Simulation summary

formula; space group; functional; result
Rb2PdC2; P-3m1; DFT-PBE; "unit cell volume (5 atoms) 136.8 Å³; volume per atom 27.35 Å³"
Ca8Ru3N8; C2/m; DFT (r2SCAN); "unit cell volume 622.8 Å³; number of atoms in the cell 38"
CoNi3; P-6m2; CHGNet 0.3.0 (machine-learned potential); "conventional cell volume 43.15 Å³; number of atoms in the cell 4; volume per atom 10.79 Å³"
Ca2MgO3; Immm; r2SCAN+D3(BJ); conventional cell volume (Z = 2) 146.2 Å³
intermetallic LiZnGa; P3m1, trigonal; DFT-PBEsol; unit cell volume (Z = 1) 46.17 Å³
MgSnSeO6; P312; PBEsol+D3; "unit-cell volume 101.9 Å³; number of formula units Z 1"
cesium strontium fluoride (Cs₂SrF₄); I4/mmm, tetragonal; vdW-DF; "unit cell volume (14 atoms) 354.5 Å³; volume per atom 25.32 Å³"
Y2AgSe; P63/mmc; DFT (r2SCAN); "cell volume (Z = 2) 203.3 Å³; volume per atom 25.41 Å³"